{"compound": "LiTmTa5", "space_group": "P4mm, tetragonal", "method": "r2SCAN", "volume of the conventional unit cell [Å³]": 1400, "number of atoms in the cell": 70, "volume per atom [Å³]": 20.00}
{"compound": "CuAl2SiTe6", "space_group": "C2, monoclinic", "method": "r2SCAN+rVV10", "volume of the conventional unit cell (Z = 16) [Å³]": 4862}
{"compound": "Ti2Pd", "space_group": "P4/nmm, tetragonal", "method": "vdW-DF-cx", "unit cell volume (Z = 2) [Å³]": 94.84}
{"compound": "CaAg3Au2", "space_group": "Imm2, orthorhombic", "method": "HSE06", "unit-cell volume [Å³]": 243.0, "number of atoms in the cell": 12}
{"compound": "α-quartz germanium dioxide", "space_group": "P3121, trigonal", "method": "PBE", "volume of the conventional unit cell [Å³]": 129.1, "number of atoms in the cell": 9}
{"compound": "Rb5NiO4", "space_group": "Pbca", "method": "r2SCAN+U", "volume of the conventional unit cell (80 atoms) [Å³]": 1777}
{"compound": "Tl4SiCS6", "space_group": "P-1, triclinic", "method": "r2SCAN+rVV10", "cell volume V [Å³]": 597.8, "number of formula units Z": 2}
{"compound": "SrPtSb2", "space_group": "Cmmm, orthorhombic", "method": "optB88-vdW", "unit cell volume (8 atoms) [Å³]": 222.3}
{"compound": "In2Sb2B3N3Te6", "space_group": "P3, trigonal", "method": "rev-vdW-DF2", "cell volume V [Å³]": 390.1, "number of atoms in the cell": 16, "volume per atom [Å³]": 24.38}
{"compound": "Zn3Cd3SeSTe4", "space_group": "Cm", "method": "r2SCAN", "unit cell volume (24 atoms) [Å³]": 696.2}
{"compound": "NiRh4Bi5", "space_group": "C2/c, monoclinic", "method": "r2SCAN+rVV10", "volume of the conventional unit cell [Å³]": 818.0, "number of atoms in the cell": 40}
{"compound": "KS8", "space_group": "I4/mmm", "method": "r2SCAN", "cell volume V [Å³]": 541.0, "number of formula units Z": 2, "volume per atom [Å³]": 30.06}